We ran HSE06 hybrid DFT on the Rb 3d5/2 core level of RbSmMgS3 (P21/m) and found that its core-electron binding energy (CEBE) measured from the VB top is 107.52 eV.
We ran HSE06 hybrid DFT on the 3d5/2 core orbital of molybdenum in orthorhombic MoLa3O7 (Pmn21) and found that its core-electron binding energy (CEBE) measured from the VB top is 228.60 eV.
When the 1s core orbital of oxygen in tetragonal indium monoxide (I4/mmm) (reference: IrO2, in space group 136) is calculated with r2SCAN meta-GGA, the core-electron binding energy (CEBE) measured from the VB top is 528.86 eV, the XPS chemical shift is -1.14 eV, the initial-state shift is -2.14 eV and the screening correction to the initial-state core-level shift is 1.00 eV.
We ran r2SCAN meta-GGA on the 2p core orbital of aluminum in monoclinic Al2Ge2O7 (C2/c) (reference: aluminium, in space group 225) and found that its core-electron binding energy (CEBE) measured from the VB top is 72.14 eV, its XPS chemical shift is -0.56 eV, its initial-state shift is -3.15 eV and its screening correction to the initial-state core-level shift is 2.59 eV.
When the 3d core orbital of tin in monoclinic tritin tetroxide (P21/c) (reference: white tin, in space group 141) is calculated with r2SCAN meta-GGA, the core-electron binding energy (CEBE) measured from the VB top is 485.23 eV, the XPS chemical shift is 0.33 eV, the initial-state shift is -1.19 eV and the screening correction to the initial-state core-level shift is 1.52 eV.
We ran HSE06 hybrid DFT on the 2p3/2 core orbital of titanium in triclinic Ti3HfO8 (P-1) and found that its core-electron binding energy (CEBE) measured from the VB top is 455.48 eV.
We ran r2SCAN meta-GGA on the Zn 2p core level of MgZn3O4 (Pmn21) (reference: zinc, in space group 194) and found that its core-electron binding energy (CEBE) measured from the VB top is 1019.72 eV, its XPS chemical shift is -2.08 eV, its initial-state shift is -4.23 eV and its screening correction to the initial-state core-level shift is 2.14 eV.
When the 1s core orbital of lithium in β-lithium orthotantalate (reference: lithium, in space group 229) is calculated with r2SCAN meta-GGA, the core-electron binding energy (CEBE) measured from the VB top is 52.63 eV, the XPS chemical shift is -2.07 eV, the initial-state shift is -4.50 eV and the screening correction to the initial-state core-level shift is 2.43 eV.
When the O 1s core level of AuRu2O3F6 (Cm) (reference: IrO2, in space group 136) is calculated with r2SCAN meta-GGA, the core-electron binding energy (CEBE) measured from the VB top is 528.87 eV, the XPS chemical shift is -1.13 eV, the initial-state shift is -1.06 eV and the screening correction to the initial-state core-level shift is -0.07 eV.
When the 1s core orbital of oxygen in tetragonal strontium stannate (I4/mcm) is calculated with HSE06 hybrid DFT, the core-electron binding energy (CEBE) measured from the VB top is 526.41 eV.
When the 2p core orbital of zinc in trirutile zinc tantalate (reference: zinc, in space group 194) is calculated with r2SCAN meta-GGA, the core-electron binding energy (CEBE) measured from the VB top is 1019.50 eV, the XPS chemical shift is -2.30 eV, the initial-state shift is -4.36 eV and the screening correction to the initial-state core-level shift is 2.06 eV.
We ran HSE06 hybrid DFT on the 1s core orbital of oxygen in pyrochlore lutetium stannate and found that its core-electron binding energy (CEBE) measured from the VB top is 526.75 eV.